Simulation summary

| Crystal | Symmetry | Method | Remark | Total magnetic moment [μB per formula unit] |
|---|---|---|---|---|
| Lu7Nb8CrC16 | #2 | PBEsol | - | 0.00 |
| Zr18Mo8B3 | #12 | PBEsol | - | 0.00 |
| NaAgO | #139 | HSE06 | - | 0.00 |
| MnPb | P213 | PBEsol | another spin order may be lower | 3.09 |
| La3Au5Si2 | #11 | r²SCAN | - | 0.00 |
| copper manganite | #74 | r2SCAN+U | - | 7.0 |
| TaW7 | #229 | BEEF-vdW | - | 0.00 |
| Cr3Ir13 | #38 | TM | doubtful; another spin order may be lower | 4.56 |
| lead hafnium oxide | #62 | r2SCAN+rVV10 | - | 0.00 |
| MnNbC2 | #38 | PW91 | another spin order may be lower | 0.98 |
| In2PTe | #164 | r2SCAN+rVV10 | - | 0.00 |
| LiFeF4 | #141 | r²SCAN | not the ground state | 5.00 |
| CdIrF6 | R-3 | HISS | - | 1.00 |
| CeHf7O16 | #1 | r²SCAN | - | 0.00 |
| Pr2Si2S7 | #2 | r²SCAN | 4f moments left out | 0.00 |
| Na3Cr3VO8 | C2/m | r²SCAN | another spin order may be lower | 2.00 |
| Heusler MnNi2Sb | Fm-3m | LDA | - | 3.77 |
| ZnMnGeO4 | #62 | r2SCAN+U | - | 0.00 |
| VMnFeAl | #216 | WC | - | 0.96 |
| Zn2CrO4 | #227 | r2SCAN+U | - | 0.00 |
| FeVSbO6 | #102 | r2SCAN+U | - | 0.00 |
| lead metaborate | #14 | r²SCAN | - | 0.00 |
| Rh3Co4 | #166 | r²SCAN | another spin order may be lower | 9.88 |
| Ruddlesden-Popper Sr3Fe2O6 | - | r2SCAN+U+rVV10 | - | 0.00 |
| AcNi4In | Cmmm | r²SCAN | - | 0.00 |
| Sn2CoN2 | I4/mmm | PBEsol+SOC | doubtful; another spin order may be lower | 1.60 |
| Cs2ICl | #166 | r2SCAN+rVV10 | - | 0.00 |
| Cu2MnO3 | #8 | r2SCAN+U | - | 3.0 |
| BaSrFe2S6 | #225 | HSE06 | another spin order may be lower | 9.46 |
| Ca4MnO5 | #166 | r2SCAN+U | - | 0.00 |
| Fe4Co3Ni | #25 | PBE | another spin order may be lower | 15.45 |
| Ag2CuPO4 | P21/c | r2SCAN+rVV10 | - | 0.00 |